Computed values

Q: What does r2SCAN+rVV10 give for rhombohedral Ba2SrAs (R3m)?
A: The partial DOS of Ba 5d states at EF per eV and Ba atom is 0.23, the partial DOS of Sr 4d states at EF per eV and Sr atom is 0.52, the partial DOS of As 4s states at EF per eV and As atom is 0.020 and the partial DOS of As 4p states at EF per eV and As atom is 0.071.

Task: estimate the r2SCAN+rVV10 result for the trigonal Ge3TeSe2(01-12) surface (P3m1) (remark: a learned potential puts a cut that couldn't be used 0.15 J/m² lower).
Answer: surface electron affinity χ from a semilocal functional 4.14 eV and semilocal ionisation potential IP = E_vac − EV 4.74 eV

Q: What does DFT-r2SCAN give for tetragonal Ca2Rh4Ga3Ge (P-4m2)?
A: The magnitude of CQ(Ge) is 12.7 MHz and the highest Ge NQR frequency is 2.11 MHz.

Task: estimate the DFT-r2SCAN result for orthorhombic SrGaSi (Pmmm).
Answer: Vzz(Ga) -1.00 ×10²¹ V/m², asymmetry parameter η of the Ga EFG tensor 0.12, magnitude of CQ(Ga) 4.13 MHz, highest Ga NQR frequency 2.07 MHz, Vzz(Si) -1.55 ×10²¹ V/m² and asymmetry parameter η of the Si EFG tensor 0.54